Computed values

Compound; Theory; Remark; log10 of the compensating charge density in cm⁻³
Ta-doped WSe2 (10^19.7 cm⁻³) grown at 600 °C with an anion share of 0.3; VASP (PBEsol with hybrid band edges); an upper limit; 12